| crystal | space group | case | method | lowest static frequency in the superlattice at 300 K by SCPH in a potential corrected to PBEsol [cm⁻¹] | static frequency of the softest mode that doubles the cell at 300 K by SCPH in a potential corrected to PBEsol [cm⁻¹] | static frequency of the lowest optical mode at Γ at 300 K by SCPH in a potential corrected to PBEsol [cm⁻¹] | static frequency of the lowest optical mode at Γ, if it's polar, at 300 K by SCPH in a potential corrected to PBEsol [cm⁻¹] | anharmonicity σ at 300 K by SCPH as relaxed by a learned potential corrected to PBEsol | volume at 300 K by SCPH in a potential corrected to PBEsol [Å³ per atom] |
|---|---|---|---|---|---|---|---|---|---|
| Ba2NF | Pmmn | temperature: 300 | self-consistent phonons (a learned potential corrected by PBEsol, on DFT's structure as the potential relaxed it when warm) | -12 | 12 | -12 | -12 | 0.40 | 22.64 |